DFT results

In experiments on Na4Cd2Si3O10 (C2/c), the density is 3.71 g/cm³ (X-ray diffraction). monoclinic Na4Cd2Si3O10 (C2/c, monoclinic) was studied in r²SCAN, where its shear modulus μ equals 34.2 GPa, its E equals 89.4 GPa, its Poisson's ratio (μ) equals 0.31, its ρ equals 3.71 g cm⁻³, its bulk modulus under hydrostatic loading equals 75.4 GPa and its universal elastic anisotropy (A_U) equals 0.25.

monoclinic Na3RuO4 (sodium ruthenium oxide) (P2/c, monoclinic) was studied in r²SCAN, where its shear modulus μ equals 51 GPa and its E equals 127 GPa.

rhombohedral MgBiSb2 (magnesium bismuth antimonide) (R-3m, rhombohedral) was studied in r2SCAN+rVV10, where its shear modulus μ equals 15 GPa and its E equals 42 GPa.

Cu2AlGeTe4 (I-42m) was studied in r2SCAN+rVV10, where its shear modulus μ equals 15.7 GPa, its E equals 43.0 GPa, its Poisson's ratio (μ) equals 0.37, its ρ equals 5.49 g cm⁻³, its bulk modulus under hydrostatic loading equals 53.3 GPa and its universal elastic anisotropy (A_U) equals 0.38.